First-principles data

* HfNiPtIn (F-43m): r²SCAN reflectance (450 nm) 42 %, reflectance (550 nm) 40 %, reflectance (633 nm) 45 %, reflectance (650 nm) 44 %
* SrNi2Ga2 (Fddd): r²SCAN reflectance (450 nm) 49 %, reflectance (550 nm) 49 %, reflectance (633 nm) 57 %, reflectance (650 nm) 58 %
* MgAg6In5 (C2/m): r²SCAN reflectance (450 nm) 81 %, reflectance (550 nm) 82 %, reflectance (633 nm) 81 %, reflectance (650 nm) 81 %
* SrPtGa6 (P4/mmm): r²SCAN reflectance (450 nm) 54 %, reflectance (550 nm) 54 %, reflectance (633 nm) 58 %, reflectance (650 nm) 59 %
* La2NiSn3 (Pmm2): r²SCAN reflectance (450 nm) 47 %, reflectance (550 nm) 45 %, reflectance (633 nm) 49 %, reflectance (650 nm) 50 %
* PdZn8 (I4/mmm): r²SCAN reflectance (450 nm) 73 %, reflectance (550 nm) 76 %, reflectance (633 nm) 77 %, reflectance (650 nm) 78 %
* Ti2PS (R3m): r²SCAN reflectance (450 nm) 34 %, reflectance (550 nm) 47 %, reflectance (633 nm) 57 %, reflectance (650 nm) 58 %
* LaMg9Al3 (C2/m): r²SCAN reflectance (450 nm) 74 %, reflectance (550 nm) 77 %, reflectance (633 nm) 77 %, reflectance (650 nm) 77 %